Computed values

Rb2HgSnTe4 (I-42m, No. 121) | r2SCAN | density 5.55 g/cm³ | energy above competing phases -21 meV/atom | cohesive energy 2.50 eV/atom